{"formula": "ordered In₀.₂₅Al₀.₇₅As", "sg": "P4̄3m", "case": "temperature: 300", "xc": "Boltzmann equation in the hybrid HSE06", "mean lattice thermal conductivity at 300 K by the Boltzmann equation in HSE06 [W/(m K)]": 31.21, "lattice thermal conductivity in its worst direction at 300 K by the Boltzmann equation in HSE06 [W/(m K)]": 31.21, "ratio of the best direction's lattice thermal conductivity to the worst's at 300 K by the Boltzmann equation in HSE06": 1.00, "mean width of the phonons, as a share of their frequency, at 300 K by the Boltzmann equation in HSE06 [%]": 0.35, "share of the lattice thermal conductivity that is tunnelling between modes at 300 K by the Boltzmann equation in HSE06 [%]": 0.63}